Calculated properties

When AgGa2Ge in P4/mmm is calculated with DFT-r2SCAN (remark: doubtful: it relaxed to a cell whose proportions differ from the given one's by over 8%), the incompressibility is 73 GPa.
We ran DFT-r2SCAN on Ge2NbO8Y in I-4m2 and found that its incompressibility is 199 GPa.
When RbSnSeS2 in P-1 is calculated with r2SCAN+rVV10, the n(Rb 4p) per atom summed over filled states is 6.0, the centroid of the occupied Rb 4p PDOS (E_VBM = 0) is -10.45 eV, the n(Sn 5s) per atom summed over filled states is 1.2, the centroid of the occupied Sn 5s PDOS (E_VBM = 0) is -7.92 eV, the n(Sn 5p) per atom summed over filled states is 2.0 and the n(Se 4p) per atom summed over filled states is 4.7.
We ran r2SCAN+rVV10 on K4U3S10 in I4mm and found that its bandgap calculated with spin–orbit coupling (SOC) is 0.00 eV.
We ran r2SCAN+rVV10 on an In2Ge2O7(110)/hexagonal MoS2(0001) junction and found that its work of separation per unit area is 0.307 J/m2, its shortest film–substrate distance is 2.84 Å and its interfacial dipole shift is 0.264 eV.
When Al5CoSc in P4/mmm (at 600 K) is calculated with DFT-r2SCAN, the median free path of the heat carriers is 13 nm, the median vg (heat carriers) is 4.2 km s⁻¹ and the median relaxation time of heat-carrying phonons is 3.1 ps.
When the 119Sn Mössbauer spectrum of Y4InSnO in Cmcm is calculated with DFT-r2SCAN, the isomer shift (IS) at the Sn site relative to CaSnO3 or SnO2 is 1.73 mm/s, the Sn quadrupole splitting is -0.33 mm/s, the EFG Vzz (Sn) is 3.79 ×10²¹ V/m² and the ηQ(Sn) is 0.59.
We ran r2SCAN with HSE06 band edges on S vacancy in CaB4S7 in Pmn21 (site 4b at 0.12 0.33 0.47, in the growth that favours it most) (remark: further charges may be stable) and found that its ΔHf (EF = E_VBM + Eg/2) is 2.43 eV.
When ordered BeZn0.5Cd0.5Te2 in Pc is calculated with DFT-PBEsol, the lowest ω_opt(Γ) (< 0 if imaginary) is 40.66 cm-1.
We ran r2SCAN+rVV10 shifted to the HSE06 gap on RhTeAt in C2/m and found that its long-wavelength index of refraction is 4.08, its high-frequency relative permittivity is 16.7, its 589 nm refractive index is 3.63, its zero-frequency electronic birefringence Δn(0) is 0.607, its refractive-index anisotropy at 589 nm is 1.063 and its threshold energy for direct absorption of 1 per micrometer is 0.84 eV.
When AlSnY in P-6m2 (on the lattice of LaAlSn) is calculated with DFT-PBEsol, the average DOS within approximately ±0.2 eV of the Fermi level is 0.330 states/eV per atom and the Fermi velocity averaged over the Fermi surface is 4.308 10⁵ m/s.
We ran r2SCAN+rVV10 on Ba2OSb2Zn2 in P63/mmc (at 300 K) and found that its cubic force at classical thermal amplitudes (% of harmonic) is 21, its percentage of the inverse lifetime of heat-carrying phonons due to four-phonon collisions is 7 and its percentage of lattice thermal conductivity from wave-like tunnelling is 5.